Formula & Symmetry & Theory & Remark & Magnetic moment [μB per formula unit] \\
\hline
FeHfO$_3$ & Pnma & r2SCAN+U & - & 0.00 \\
NbVO4 & Cmcm & TPSS & another spin order may be lower & 2.00 \\
Sc$_4$Sn$_3$O$_{12}$ & P-1 & r²SCAN & - & 0.00 \\
Mn$_3$Ni$_3$N$_2$ & C2 & r²SCAN & - & 0.00 \\
Ti$_2$PtN & Cmcm & r²SCAN & - & 0.00 \\
RbSnTe$_3$ & P-1 & r2SCAN+rVV10 & - & 0.00 \\
Be$_4$PaN$_4$ & I4$_1$/amd & r²SCAN & the magnetic order is undecided & 1.00 \\
Cu2GaS3 & Imm2 & r²SCAN & - & 0.00 \\
ferrous sulfide (FeS) & Cmme & r2SCAN+rVV10 & - & 0.00 \\
TiW4 & C2/m & r²SCAN & - & 0.00 \\
TiNbO$_4$ & P2$_1$ & PBE & - & 0.99 \\
Lu$_2$Ir & Pnma & r2SCAN+rVV10 & - & 0.00 \\
CoPt$_2$Se$_4$ & C2/m & r²SCAN & - & 0.00 \\
NaNiInF$_6$ & P321 & r2SCAN+U & the magnetic order is undecided & 0.67 \\
SrCrF$_6$ & R-3m & LDA & another spin order may be lower & 2.0 \\
PtNi$_5$ & P2/m & PBE & another spin order may be lower & 3.55 \\